Simulation summary

Q: What does r2SCAN meta-GGA give for MgHfWO6 (P42nm)?
A: The frequency of the most intense IR-active phonon is 316 cm⁻¹, the integrated IR intensity (strongest peak) is 3052 km/mol, the ΣI_IR is 12920 km/mol and the largest ω$_{LO}$ among the polar modes is 877 cm⁻¹.

Q: What does r2SCAN meta-GGA give for Ag4 P2 S7 (C2/c)?
A: The constant-volume specific heat capacity at 298 K is 0.401 kJ/(kg K).

Task: estimate the r2SCAN meta-GGA result for Mg3 O5 Ru1 (Cmcm).
Answer: E$_{f}$ -2.27 eV per atom

Q: What does r2SCAN with hybrid band edges give for a GaN channel with an a-B$_{0.5}$Sc$_{0.5}$O$_{0.91}$N$_{0.39}$ dielectric (remark: a learned potential made the glass; this method failed a lab check: barrier for electrons)?
A: The CBO (B$_{0.5}$Sc$_{0.5}$O$_{0.91}$N$_{0.39}$ relative to GaN) is 2.363 eV.